Crystal; Space group; System; Theory; Remark; Result
tetragonal B1 Pt1 Rh2 Y1; P4/mmm; -; DFT (r2SCAN); -; resistivity–mean free path product along the worst axis 189 ×10⁻¹⁶ Ω m²
(1 1 0) cubic Ca1 O2 Sc1 surface; Fd-3m; -; DFT (r2SCAN); -; electron work function 2.86 eV
La4O4Se2S; Amm2; -; DFT (r2SCAN); signs depend on the cell's orientation; "electronic contribution to the Pockels coefficient r13 1.49 pm/V; electronic contribution to the Pockels coefficient r51 2.84 pm/V; electronic contribution to the Pockels coefficient r33 0.29 pm/V; electronic contribution to the Pockels coefficient r42 -0.08 pm/V; electronic contribution to the Pockels coefficient r23 -0.07 pm/V"
orthorhombic Ga5 Pd1 Sr2; Cmcm; -; DFT (r2SCAN); -; "hyperbolic spectral bandwidth Δ(ħω) 0.00 eV; average imaginary part of the interband relative permittivity (800–2500 nm) 48"
Na2Te2O5; C2/c; O vacancy, site 8f at 0.25 0.25 0.37, in the growth that favours it most; r²SCAN with HSE06 band edges; further charges may be stable; "formation energy at the VBM for charge state +2 -2.24 eV; formation energy at the VBM for charge state +1 -0.32 eV; formation energy at the VBM for charge state 0 1.37 eV"
monoclinic Ga2 Ge1 La2; C2/m; -; DFT (r2SCAN); -; "free-carrier plasma frequency 2.54 eV; v_F,rms 3.34 ×10⁵ m/s; bulk resistivity × electron mean free path 27.3 ×10⁻¹⁶ Ω m²; minimum plasma frequency 2.39 eV; largest principal plasma frequency 2.73 eV; product of bulk resistivity and mean free path (ρ_0λ) along the optimal axis 23.5 ×10⁻¹⁶ Ω m²"
orthorhombic Ba3 Ge2 Mg1; Ibam; p-type conduction; HSE06 + SOC; -; "absolute Seebeck coefficient S(T = 900 K) at doping level N = 1e+18 cm⁻³ -117 uV/K; absolute Seebeck coefficient S(T = 900 K) at doping level N = 1e+19 cm⁻³ 100 uV/K; absolute Seebeck coefficient S(T = 900 K) at doping level N = 1e+20 cm⁻³ 318 uV/K; absolute Seebeck coefficient S(T = 900 K) at doping level N = 1e+21 cm⁻³ 139 uV/K"
(Ta2O5)0.19(ZrO2)0.369(HfO2)0.298(SiO2)0.143 glass; -; -; r²SCAN+rVV10; "a learned potential made the glass; this method failed its lab check; its conductivities tend to be low"; "Allen-Feldman thermal conductivity at 100 K 0.369 W/(m·K); Allen-Feldman thermal conductivity at 150 K 0.502 W/(m·K); Allen-Feldman thermal conductivity at 200 K 0.601 W/(m·K); Allen-Feldman thermal conductivity at 250 K 0.673 W/(m·K); Allen-Feldman thermal conductivity at 400 K 0.795 W/(m·K); Allen-Feldman thermal conductivity at 500 K 0.835 W/(m·K)"
tetragonal Ga1 Rh6 V1; P4/mmm; -; DFT (r2SCAN); -; "Im ε_inter at ħω = 0.5 eV 89; Im ε_inter at ħω = 0.75 eV 64; Im ε_inter at ħω = 1 eV 68; Im ε_inter at ħω = 1.25 eV 65; Im ε_inter at ħω = 1.5 eV 63; Im ε_inter at ħω = 2 eV 54"
orthorhombic Ag1 Ca1 Sb1; Pnma; p-type conduction; r²SCAN + SOC; The undoped crystal's own electrons and holes change the coefficient by 10 μV/K or more up to 10¹⁸ per cm³ at 300 K, up to 10¹⁹ at 600 K and up to 10¹⁹ at 900 K, and the second set's often at heavier doping and lower temperature too. Those values hang on the gap, and on giving electrons and holes the same relaxation time. r2SCAN usually makes a gap too narrow. HSE06 gives these bands a gap of 0.33 eV; "absolute Seebeck coefficient S(T = 600 K) at doping level N = 1e+18 cm⁻³ 46 uV/K; absolute Seebeck coefficient S(T = 600 K) at doping level N = 1e+19 cm⁻³ 114 uV/K; absolute Seebeck coefficient S(T = 600 K) at doping level N = 1e+20 cm⁻³ 73 uV/K"
monoclinic Se10 Sn2 Ti1 Zr2; C2/m; ultrathin sheet, 1L; HSE06+D3; -; CBM depth below vacuum 5.23 eV
orthorhombic La3 Sc1 Se4; Cmmm; -; r²SCAN+rVV10; -; bulk modulus B_0 78 GPa
HgSTe (88.1% Te); P3_221; random mixed crystal; hybrid DFT (HSE06); -; calculated bandgap 1.07 eV
Ta3RhPt2; P4/mmm; -; PET-OMat-S (machine-learned potential); -; V/N 16.2 Å³ per atom
tetragonal SrZrO3; -; O interstitial (O_i); r²SCAN with HSE06 band edges; "further charges may be stable; The perfect crystal gains by a distortion that a defect or a carrier set off in another calculation, so it is probably unstable at 0 K, and these numbers are for the undistorted form"; "transition level (0/2+) above E_v 0.50 eV; transition level (0/2+) below E_c 4.73 eV; transition level (2-/0) above E_v 2.38 eV; transition level (2-/0) below E_c 2.85 eV"
monoclinic As1 Ni1 Ta2; P2_1/m; -; DFT (r2SCAN); -; "density 13.59 g/cc; ΔE vs. competing phases 29 meV/atom; atomisation energy per atom 6.28 eV atom⁻¹; density of states at the Fermi energy 0.47 per eV per atom"
Mg2GeSn3O6; Cm; -; MACE-MPA-0 (machine-learned potential); "doubtful: it relaxed to a cell whose proportions differ from the given one's by over 8%; without LO-TO splitting"; highest Γ-point phonon frequency 541 cm⁻¹
Ca2MnAs2; Ibam; -; DFT (r2SCAN); -; "As a-axis RMS displacement at 298 K 0.111 Å; root mean square displacement (RMSD) of As along the crystallographic b axis at 298 K 0.097 Å; r.m.s. amplitude of thermal vibration of As along the c-axis at T = 298 K 0.088 Å"
tetragonal Au3 Ca1 Sn1; P4/nmm; -; DFT (r2SCAN); -; "number of electrons in occupied 5d states per Au atom 9.7; occupied Au 5d band center relative to the Fermi level -4.62 eV; number of electrons in occupied 5s states per Sn atom 1.6; occupied Sn 5s band center relative to the Fermi level -8.08 eV; number of electrons in occupied 5p states per Sn atom 3.5; occupied Sn 5p band center relative to the Fermi level -3.28 eV"
P4ON6; Pnnm; -; DFT (r2SCAN); -; "E above hull 0.0 meV/atom; atomisation energy per atom 4.76 eV atom⁻¹; density 2.59 g/cc"
orthorhombic Au2 P2 Pb1; Cmcm; -; DFT (r2SCAN); -; "R(450 nm) 43 %; R(550 nm) 47 %; R(633 nm) 47 %; R(650 nm) 47 %"
rhombohedral Ca3 N2; R-3c; interstitial H atom (H_i), in the growth limit that most favours this defect; r²SCAN with HSE06 band edges; -; "formation energy at the VBM for charge state +1 -0.83 eV; formation energy at the VBM for charge state -1 2.33 eV"
monoclinic Br2 S2 Zr1; C2/m; (001) in-plane biaxial strain of +2%, no out-of-plane cell relaxation; PBE0-1/3; -; calculated minimum direct energy gap 3.719 eV
ZrPt3/silicon (001) stack; -; -; DFT (r2SCAN); -; interface energy per unit area 0.01 J m-2